DFT results

[r²SCAN] AuMoZr2 (P4/mmm, no. 123): unit cell volume = 76.76 Å³, number of atoms in the cell = 4
[GGA-PBE] Pb4AuPd (I422, no. 97): unit cell volume (12 atoms) = 307.2 Å³
[GGA-PBEsol] InAlBP3 (P3m1): unit cell volume (6 atoms) = 113.4 Å³, volume per atom = 18.91 Å³
[r²SCAN] ZnBe2Se3 (Cc): unit cell volume = 453.6 Å³, number of formula units Z = 4
[PBEsol+SOC] In8Pt6Si (R-3, no. 148): unit cell volume (hexagonal axes) = 863.0 Å³, number of formula units Z = 3, volume per atom = 19.18 Å³
[r²SCAN] ZnAuAgZr (F-43m, no. 216): unit cell volume = 280.5 Å³, number of formula units Z = 4, volume per atom = 17.53 Å³
[r²SCAN+U+rVV10] Rb3Hg2NiCl9 (P-3m1): unit cell volume = 399.0 Å³, number of atoms in the cell = 15, volume per atom = 26.60 Å³
[r²SCAN] Ir3Mg2Sb (P-3m1, no. 164): unit cell volume (Z = 1) = 92.22 Å³
[r²SCAN-L] CdAg4Sc5 (P4/mmm, no. 123): unit cell volume = 204.7 Å³, number of atoms in the cell = 10
[GGA-PBEsol] GaPd5P (P4/mmm, no. 123): unit cell volume (Z = 1) = 101.2 Å³
[HSE06+D3(BJ)] C2CuN2Se2 (C2/m): unit cell volume = 246.3 Å³, number of formula units Z = 2
[PBE+D3(BJ)] ordered AlSe0.75S0.25 (P3m1, no. 156) (remark: doubtful): unit cell volume = 189.9 Å³, number of atoms in the cell = 8
[OFR2] AuCu2Te6 (P-31m, no. 162): unit cell volume = 214.6 Å³, number of atoms in the cell = 9
[GGA-PBEsol] LiTa3 (Pm-3n, no. 223): unit cell volume (8 atoms) = 134.1 Å³
[r²SCAN] SnZn2GeN4 (Pmn2_1, no. 31): unit cell volume = 197.9 Å³, number of formula units Z = 2
[HSE06] CaGeO3 perovskite (Pnma, no. 62): unit cell volume = 206.6 Å³, number of formula units Z = 4, volume per atom = 10.33 Å³
[GFN1-xTB (tight binding)] NiSi2 (Fm-3m): unit cell volume = 179.6 Å³, number of formula units Z = 4
[PET-OMat-S (machine-learned potential)] VSiC2 (R3m, no. 160): unit cell volume (hexagonal axes, Z = 3) = 132.9 Å³
[r²SCAN] Sn4Ga2Ca3 (C2/m, no. 12): unit cell volume = 494.8 Å³, number of formula units Z = 2, volume per atom = 27.49 Å³
[SevenNet-l3i5 (machine-learned potential)] Ni4ZrS4 (I-42m, no. 121): unit cell volume = 299.0 Å³, number of atoms in the cell = 18
[HSE06] TaP (Pnma, no. 62): unit cell volume = 127.5 Å³, number of atoms in the cell = 8
[SevenNet-0 (machine-learned potential)] SnInLa4Ge4 (P4/m, no. 83): unit cell volume = 266.7 Å³, number of formula units Z = 1, volume per atom = 26.67 Å³
[r²SCAN] Sc4SeS3 (Cmmm, no. 65): unit cell volume = 294.6 Å³, number of formula units Z = 2
[HSE06] ordered Mg0.75Hg0.25S (P-43m, no. 215): unit cell volume (8 atoms) = 187.4 Å³, volume per atom = 23.43 Å³